Simulation summary

Formula	Space group	System	Functional	Result
FeCu₄	R3̄m	-	r2SCAN	electronic density of states at the Fermi level N(EF) 0.44 per eV per atom
V4CrRh	P-4m2	-	r2SCAN	atomic volume 13.2 A^3/atom
NiB contact to O-terminated diamond (111)	-	-	r2SCAN	interface energy per unit area -3.91 J m⁻²
LiBaP	P6̄m2	-	r2SCAN	calculated energy gap 1.07 eV
MnCu₄	I4/m	-	r2SCAN	volume-normalized absorption cross section of a small nanosphere in water (400–700 nm) 18 μm²/μm³; volume-normalized absorption cross section of a small nanosphere in water (700–1350 nm) 6.4 μm²/μm³
SiC (100) (F4̄3m)/LaP (100) interface	-	-	r²SCAN+rVV10	work per unit area to separate the interface into two free surfaces 3.64 J m⁻²; shortest distance across the interface 1.84 angstrom; dipole potential step across the interface 2.70 eV
RbLuCl₃	P6₃/mmc	-	HSEsol	calculated energy gap 0.00 eV
ZrTe₂S	P2₁/m	-	r²SCAN+rVV10	single-crystal elastic constant C11 55.0 GPa; single-crystal elastic constant C12 10.9 GPa; single-crystal elastic constant C13 5.2 GPa; single-crystal elastic constant C22 81.8 GPa; single-crystal elastic constant C23 14.5 GPa; single-crystal elastic constant C33 43.9 GPa
Mg₂SiO₄ (010)/InGaZnO₄ (112̄0)	-	-	r²SCAN+rVV10 with HSE06 band edges	valence band offset (Mg₂SiO₄ relative to InGaZnO₄) -0.89 eV; conduction band offset (Mg₂SiO₄ relative to InGaZnO₄) 2.91 eV
KNaSi₂O₅	P2₁/c	-	r2SCAN	effective electron mass along a* 0.48 m_0; electron effective mass along [001] 0.48 m_0; conduction-band effective mass along b 0.49 m_0
Ti2O3S	P4/nmm	-	r²SCAN+rVV10	magnetic moment per atom 0.00 μB/atom
TiCu₅(110) slab	F4̄3m	-	r2SCAN	surface energy per unit area 1.75 J m⁻²
Cu2GaS3	Imm2	-	r2SCAN	electric field gradient Vzz at Cu -1.48 ×10²¹ V/m²; asymmetry parameter η of the Cu EFG tensor 0.42; magnitude of CQ(Cu) 7.88 MHz; highest zero-field quadrupole resonance frequency of the Cu nuclei 4.06 MHz; electric field gradient Vzz at Ga -2.61 ×10²¹ V/m²; asymmetry parameter η of the Ga EFG tensor 0.66
SnP	Cmc2₁	-	rev-vdW-DF2	orientationally averaged effective hole mass (harmonic average) 0.316 m_0
La₆PtZn₅	Cmmm	-	r2SCAN	average atomic basin volume of lanthanum from Bader analysis 24.7 Å3; average atomic basin volume of platinum from Bader analysis 32.2 Å3; average atomic basin volume of zinc from Bader analysis 26.6 Å3
L12 HfPt₃	-	-0.75% (001) biaxial strain	SevenNet-0 (machine-learned potential)	strain energy Es 1.334 meV atom⁻¹; ⟨σ∥⟩ (tension positive) -1.762 GPa
Ni₂RuZnC	P4/mmm	-	r2SCAN	real relative permittivity (n² − k²) at 633 nm -3.0; imaginary part of the relative permittivity at 633 nm 25
Ti4CoCu	P4/mmm	-	r2SCAN	bulk modulus K 138 GPa
BaSr₃Ge₂	Pmc2₁	-	r2SCAN	static dielectric constant κ 29.0
Ba₇Pt(BO₃)₆	R3̄	-	r2SCAN	max. polar LO freq. 1342 cm^-1
La₂Pd₄Ge₃Bi	P4̄m2	-	r2SCAN	unscreened Drude plasma energy 4.43 eV; minimum Drude plasma frequency over polarization directions 3.07 eV; energy of the lowest-lying plasmon 12.46 eV; localized surface plasmon resonance quality factor −ε1/ε2 at 633 nm 0.13; solar energy absorption of an opaque layer 41 %; visible light transmittance of a 10 nm film 36 %
MgCoZn₁₁	C2/m	-	r2SCAN	electric field gradient Vzz at Mg -0.71 ×10²¹ V/m²; asymmetry parameter η of the Mg EFG tensor 0.41; magnitude of CQ(Mg) 3.44 MHz; highest zero-field quadrupole resonance frequency of the Mg nuclei 1.00 MHz; electric field gradient Vzz at Co -1.40 ×10²¹ V/m²; asymmetry parameter η of the Co EFG tensor 0.80
HfNCl/GaS van der Waals heterostructure	-	-	r²SCAN+rVV10 with HSE06 band edges	conduction band offset (HfNCl relative to GaS) -0.597 eV
ScZr₂Zn₉	R3̄m	-	r2SCAN	ρλ along the worst axis 17.5 ×10⁻¹⁶ Ω m²; degree of spin polarization of the current -8 %